{"compound": "BiMgMnO₆", "space_group": "P1̄", "method": "r2SCAN", "electron mass (at 11° from c) [m_e]": 0.87, "electron mass (at 12° from a) [m_e]": 3.1, "electron mass (at 12° from the normal to the ac plane) [m_e]": 4.6}
{"compound": "La₂CuMnO₆", "space_group": "C2/m", "method": "r²SCAN+U", "electron mass (along c) [m_e]": 0.55, "electron mass (along b) [m_e]": 0.79}
{"compound": "Zn₂PCl", "space_group": "I4̄2d", "method": "r2SCAN", "electron mass (in the ab plane) [m_e]": 0.22, "electron mass (along c) [m_e]": 0.24}
{"compound": "C8H20Cl4MoO2", "space_group": "P21/c", "method": "r²SCAN+rVV10", "electron mass (at 4° from the normal to the bc plane) [m_e]": 15, "electron mass (at 4° from c) [m_e]": 24, "electron mass (along b) [m_e]": 38}
{"compound": "LiReO₄", "space_group": "P1̄", "method": "r2SCAN", "electron mass (at 17° from [01−1]) [m_e]": 12, "electron mass (at 5° from [011]) [m_e]": 15, "electron mass (at 13° from the normal to the bc plane) [m_e]": 24}
{"compound": "LiHgSCl", "space_group": "R3m", "method": "r²SCAN+rVV10", "electron mass (in the ab plane) [m_e]": 0.089, "electron mass (along c) [m_e]": 0.60}
{"compound": "CuCoF₅", "space_group": "C2/c", "method": "r²SCAN+U", "electron mass (along b) [m_e]": 20, "electron mass (at 14° from [10−1]) [m_e]": 43}
{"compound": "Ag₅SbO₅", "space_group": "C2/m", "method": "r2SCAN", "electron mass (at 19° from [101]) [m_e]": 0.57, "electron mass (along b) [m_e]": 0.59, "electron mass (at 13° from [10−1]) [m_e]": 1.3}
{"compound": "K₆ICl₅", "space_group": "C2/m", "method": "r²SCAN+rVV10", "electron mass (along a) [m_e]": 0.43, "electron mass (normal to the ab plane) [m_e]": 0.43, "electron mass (along b) [m_e]": 0.44}
{"compound": "Li8Sb2Te", "space_group": "Immm", "method": "r2SCAN", "electron mass (along a) [m_e]": 0.31, "electron mass (along c) [m_e]": 0.32, "electron mass (along b) [m_e]": 0.82}
{"compound": "AlPSe", "space_group": "P2₁/m", "method": "r²SCAN+rVV10", "electron mass (along b) [m_e]": 0.12, "electron mass (normal to the ab plane) [m_e]": 1.2, "electron mass (along a) [m_e]": 5.2}
{"compound": "Rb₃SrCu₂Cl₉", "space_group": "P3̄m1", "method": "r²SCAN+rVV10", "electron mass (in the ab plane) [m_e]": 1.8, "electron mass (along c) [m_e]": 13}
{"compound": "Rb₃Pa₂UAs₆", "space_group": "C2/m", "method": "r²SCAN+rVV10", "electron mass (along a) [m_e]": 11, "electron mass (along b) [m_e]": 11}
{"compound": "NaLiMoO4", "space_group": "Cmcm", "method": "r2SCAN", "electron mass (along a) [m_e]": 6.4, "electron mass (along c) [m_e]": 8.3, "electron mass (along b) [m_e]": 10}
{"compound": "CaMgSe₂", "space_group": "P4/mmm", "method": "r2SCAN", "electron mass (in the ab plane) [m_e]": 0.34, "electron mass (along c) [m_e]": 0.26}
{"compound": "K₂ZrSi₃O₉·H₂O", "space_group": "P2₁2₁2₁", "method": "r2SCAN", "electron mass (along a) [m_e]": 0.59, "electron mass (along c) [m_e]": 0.65, "electron mass (along b) [m_e]": 0.67}